{"compound": "Cs2 I6 Po1", "space_group": "No. 87", "method": "PET-MAD-S 1.6 (machine-learned potential)", "cell volume [Å³]": 852.5, "number of formula units Z": 2}
{"compound": "Au1 Co5", "space_group": "No. 65", "method": "PBEsol", "volume of the unit cell (Z = 2) [Å³]": 138.0}
{"compound": "N8 Si3 Sn3", "space_group": "No. 166", "method": "MACE-MPA-0 (machine-learned potential)", "volume of the conventional unit cell (hexagonal axes) [Å³]": 456.2, "number of atoms in the cell": 42}
{"compound": "Hg1 Pb1 Se1 Te1", "space_group": "No. 160", "method": "PBE+D3(BJ)", "unit cell volume (hexagonal axes) [Å³]": 423.7, "number of atoms in the cell": 12}
{"compound": "Cd1 Ge1 Na2 S4", "space_group": "No. 31", "method": "r2SCAN", "unit cell volume (Z = 2) [Å³]": 403.1}
{"compound": "Lu1 N6 Y5", "space_group": "No. 12", "method": "PBEsol", "unit-cell volume (24 atoms) [Å³]": 338.4}
{"compound": "H1 S2 Ta1", "space_group": "No. 160", "method": "rev-vdW-DF2", "conventional cell volume (hexagonal axes, 12 atoms) [Å³]": 180.8}
{"compound": "Cd2 Hg1 Mg2 Te6 Zn1", "space_group": "No. 5", "method": "PBE", "volume of the unit cell [Å³]": 820.1, "number of atoms in the cell": 24}
{"compound": "Ge1 Sc1", "space_group": "No. 62", "method": "r2SCAN", "cell volume [Å³]": 152.3, "number of formula units Z": 4, "volume per atom [Å³]": 19.04}
{"compound": "O5 Ta2", "space_group": "No. 139", "method": "MACE-MPA-0 (machine-learned potential)", "unit cell volume [Å³]": 265.5, "number of formula units Z": 2}
{"compound": "Al3 Ir2 Ti1", "space_group": "No. 26", "method": "r2SCAN", "volume of the conventional unit cell [Å³]": 180.7, "number of atoms in the cell": 12, "volume per atom [Å³]": 15.06}
{"compound": "As2 Ga3 Sb1", "space_group": "No. 8", "method": "r2SCAN", "unit cell volume (Z = 4) [Å³]": 594.4}
{"compound": "Ba2 Bi2 Cd1", "space_group": "No. 36", "method": "r2SCAN+rVV10", "cell volume [Å³]": 786.8, "number of formula units Z": 4}
{"compound": "Ca1 Zn1", "space_group": "No. 221", "method": "PBEsol", "cell volume [Å³]": 47.15, "number of atoms in the cell": 2}
{"compound": "Ge1 Mg1 O4 Zn1", "space_group": "No. 74", "method": "MACE-MPA-0 (machine-learned potential)", "conventional cell volume (28 atoms) [Å³]": 307.5}
{"compound": "Ca1 Sn1 Sr1", "space_group": "No. 62", "method": "HSE06", "volume of the unit cell [Å³]": 423.7, "number of formula units Z": 4}
{"compound": "B2 Fe1 In1 O6", "space_group": "No. 148", "method": "r2SCAN+U", "conventional cell volume (hexagonal axes, 30 atoms) [Å³]": 292.2}
{"compound": "double perovskite Ba2LuIrO6", "method": "r2SCAN", "unit cell volume (40 atoms) [Å³]": 568.8, "volume per atom [Å³]": 14.22}
{"compound": "Cs1 H2 Na1", "space_group": "No. 15", "method": "r2SCAN", "volume of the conventional unit cell [Å³]": 786.9, "number of atoms in the cell": 32, "volume per atom [Å³]": 24.59}
{"compound": "Mg1 S1 Se2 Te1 Zn3", "space_group": "No. 8", "method": "r2SCAN-L", "unit cell volume [Å³]": 386.5, "number of formula units Z": 2}
{"compound": "La2PdAuSi4", "space_group": "Amm2", "method": "PBEsol", "volume of the unit cell (Z = 2) [Å³]": 315.8}
{"compound": "Br6 Cs3 In2 Tl1", "space_group": "No. 12", "method": "r2SCAN+rVV10", "unit cell volume [Å³]": 983.0, "number of formula units Z": 2}
{"compound": "Pd7 Zn1", "space_group": "No. 139", "method": "MS-B86bl", "volume of the unit cell [Å³]": 232.8, "number of formula units Z": 2}
{"compound": "Na3TlLa3YSe8", "space_group": "R-3m", "method": "r2SCAN+rVV10", "volume of the conventional unit cell (hexagonal axes, 48 atoms) [Å³]": 1360, "volume per atom [Å³]": 28.34}
{"compound": "B3 BeTe", "method": "HSE06", "cell volume V (8 atoms) [Å³]": 178.4, "volume per atom [Å³]": 22.30}
{"compound": "c-BN", "method": "PBEsol", "volume of the unit cell (8 atoms) [Å³]": 46.96}
{"compound": "Al1 Ga2 N4 Sc1", "space_group": "No. 10", "method": "MACE-MPA-0 (machine-learned potential)", "cell volume V [Å³]": 79.38, "number of atoms in the cell": 8}
{"compound": "β-Cu2P2O7", "method": "r2SCAN", "cell volume V [Å³]": 242.4, "number of atoms in the cell": 22}
{"compound": "KCrF4", "space_group": "P-62m", "method": "r2SCAN", "conventional cell volume [Å³]": 270.4, "number of formula units Z": 3, "volume per atom [Å³]": 15.02}
{"compound": "rutile SnO2", "method": "LDA", "unit cell volume (Z = 2) [Å³]": 72.48}
{"compound": "I1 Mg1 S2 Sb1", "space_group": "No. 12", "method": "r2SCAN", "cell volume (20 atoms) [Å³]": 517.1}
{"compound": "Au1 La8 Zn2", "space_group": "No. 12", "method": "PBEsol", "volume of the unit cell (22 atoms) [Å³]": 645.0}